DFT results

Within SG4, intermetallic ZrPdLi (space group Fmm2) is found to have a density of electronic states g(E) within roughly 0.4 eV on either side of the Fermi level of 0.729 states/eV per atom.
An In atom occupying a Si lattice site in VCrIrSi (vanadium chromium iridium silicide) (space group F-43m) (In doping level: 25%) was studied in MS2, where its density of electronic states g(E) within roughly 0.4 eV on either side of the Fermi level equals 0.497 states/eV per atom.
A N atom occupying a C lattice site in Zr2TiC (zirconium titanium carbide) (space group P-6m2) (substituted fraction x = 1/8) was studied in LDA (remark: doubtful: the average over energy may be far from the value at the Fermi level itself, and can even change the other way), where its density of electronic states g(E) within roughly 0.4 eV on either side of the Fermi level equals 0.896 states/eV per atom.
A neutral C vacancy (site 4 of 4) in Hf6NbC7 (space group R-3m) (42-atom cell) was studied in HSE06, where its density of electronic states g(E) within roughly 0.4 eV on either side of the Fermi level equals 0.167 states/eV per atom.
intermetallic MgPd2Al (space group P4/mmm) was studied in LAK, where its density of electronic states g(E) within roughly 0.4 eV on either side of the Fermi level equals 0.350 states/eV per atom.
Within optB88-vdW, a neutral Al interstitial in Ti2AlN (space group R3m) (28-atom cell) (remark: doubtful: the cell, or its vacuum, may be too small for this result) is found to have a density of electronic states g(E) within roughly 0.4 eV on either side of the Fermi level of 0.407 states/eV per atom.
Ba3FeSn2O9 (barium iron tin oxide) (space group P-3m1) (at 2.5 GPa) was studied in PBEsol, where its density of electronic states g(E) within roughly 0.4 eV on either side of the Fermi level equals 0.141 states/eV per atom, its DOS spin polarization near EF equals 30.79 % and its largest atomic spin magnetic moment equals 3.027 Bohr magnetons.
Within HSE06, intermetallic YScPd (space group P31m) is found to have a density of electronic states g(E) within roughly 0.4 eV on either side of the Fermi level of 0.814 states/eV per atom.
MoSe3TaTe (space group Pmm2) was studied in rVV10, where its density of electronic states g(E) within roughly 0.4 eV on either side of the Fermi level equals 0.653 states/eV per atom, its GH equals 22.04 GPa, its E_Hill equals 56.45 GPa and its Hill-averaged Poisson ratio equals 0.280.
A neutral Mo vacancy (next to 3 Al, 10 Mo and 1 Ti) in TiMo6Al (space group C2/m) (24-atom cell) was studied in r2SCAN, where its density of electronic states g(E) within roughly 0.4 eV on either side of the Fermi level equals 0.750 states/eV per atom.
Within LDA, SnW2Se8 (tin tungsten selenide) (space group P-3m1) is found to have a density of electronic states g(E) within roughly 0.4 eV on either side of the Fermi level of 0.593 states/eV per atom.
Within LDA, Ga2NP (space group P4/mmm) is found to have a density of electronic states g(E) within roughly 0.4 eV on either side of the Fermi level of 0.388 states/eV per atom.
Within r2SCAN, Ge8Pb3Si (space group P1) is found to have a density of electronic states g(E) within roughly 0.4 eV on either side of the Fermi level of 0.084 states/eV per atom, a maximum phonon frequency at Γ (simulation cell) of 353.5 cm⁻¹ and an energy relative to the composition-weighted average of PbGe2 and SiGe2 in their Imm2 forms of 21.90 meV per atom.
Neutral antisite Ag on the Ca sublattice in intermetallic CaAgCu4 (space group F-43m) (24-atom supercell) was studied in HSE06, where its density of electronic states g(E) within roughly 0.4 eV on either side of the Fermi level equals 0.267 states/eV per atom.
Within PBEsol, an Al atom occupying a Ga lattice site in Ca2InGaN2 (calcium indium gallium nitride) (space group P4mm) (substituted fraction x = 1/4) is found to have a density of electronic states g(E) within roughly 0.4 eV on either side of the Fermi level of 0.118 states/eV per atom.
Within HSE12s, C5MoSi2Ti2 (space group R3m) is found to have a density of electronic states g(E) within roughly 0.4 eV on either side of the Fermi level of 0.249 states/eV per atom.
Within r2SCAN, Re substituting for Ge in A15 Mo3Ge (space group Pm-3n) (1 in 8) is found to have a density of electronic states g(E) within roughly 0.4 eV on either side of the Fermi level of 0.586 states/eV per atom.
A neutral Zr-on-Sc antisite in MgScZr (space group P4/nmm) (24-atom cell) was studied in LDA, where its density of electronic states g(E) within roughly 0.4 eV on either side of the Fermi level equals 0.999 states/eV per atom.
A neutral missing Ge atom (6-fold site) in Nb10Ge7 (niobium germanide) (space group P-31m) (34-atom supercell) was studied in HSE06, where its density of electronic states g(E) within roughly 0.4 eV on either side of the Fermi level equals 0.478 states/eV per atom.
NbCr6Ge6 (niobium chromium germanide) (space group P6/mmm) was studied in TM, where its density of electronic states g(E) within roughly 0.4 eV on either side of the Fermi level equals 0.891 states/eV per atom.
Within TASK, Re2STa2Te7 (space group P3m1) is found to have a density of electronic states g(E) within roughly 0.4 eV on either side of the Fermi level of 0.335 states/eV per atom and a largest atomic spin magnetic moment of 1.110 Bohr magnetons.
Within AM05, intermetallic Ti5TaRu6 (space group Cmmm) ((100) biaxial strain, ε = -3%) is found to have a density of electronic states g(E) within roughly 0.4 eV on either side of the Fermi level of 0.487 states/eV per atom.
Neutral antisite Hf on the Te sublattice in Hf2NbTe2 (hafnium niobium telluride) (space group I4/mmm) (25-atom supercell) was studied in r2SCAN+D3(BJ), where its density of electronic states g(E) within roughly 0.4 eV on either side of the Fermi level equals 0.498 states/eV per atom.
Within HSE06, a W atom occupying a Mo lattice site in CGaMo2 MAX phase (substituted fraction x = 1/16) is found to have a density of electronic states g(E) within roughly 0.4 eV on either side of the Fermi level of 0.441 states/eV per atom.
vanadium aluminium carbide MAX phase was studied in HSE06, where its density of electronic states g(E) within roughly 0.4 eV on either side of the Fermi level equals 0.404 states/eV per atom.
C2Hf6O (space group P-31m) was studied in HISS, where its density of electronic states g(E) within roughly 0.4 eV on either side of the Fermi level equals 0.525 states/eV per atom.
intermetallic La4Pt3Zn (space group Pmm2) was studied in HSE06, where its density of electronic states g(E) within roughly 0.4 eV on either side of the Fermi level equals 0.659 states/eV per atom.
CHf4N (space group I4_1md) was studied in optB88-vdW, where its density of electronic states g(E) within roughly 0.4 eV on either side of the Fermi level equals 0.493 states/eV per atom.
Mg2GdAg (space group I4/mmm) was studied in HSE06, where its density of electronic states g(E) within roughly 0.4 eV on either side of the Fermi level equals 0.408 states/eV per atom, its GH equals 20.14 GPa, its E_Hill equals 52.84 GPa, its largest atomic spin magnetic moment equals 7.415 Bohr magnetons, its Hill-averaged Poisson ratio equals 0.312 and its polycrystalline P-wave velocity equals 3.562 km/s.
Within rMS-RPBEl, intermetallic TiW2 (space group P6_3/mmc) is found to have a density of electronic states g(E) within roughly 0.4 eV on either side of the Fermi level of 0.575 states/eV per atom.
Within r2SCAN, intermetallic TaPb2 (space group Fddd) (fixed TaSn2 cell) is found to have a density of electronic states g(E) within roughly 0.4 eV on either side of the Fermi level of 0.468 states/eV per atom.
Within LDA, a neutral B interstitial in Se4Ta2Te2W (space group P3m1) (36-atom supercell) (remark: doubtful: the cells may differ in a second way, such as a distortion that only some of them made, so their differences needn't come from the stated change) is found to have a density of electronic states g(E) within roughly 0.4 eV on either side of the Fermi level of 0.486 states/eV per atom.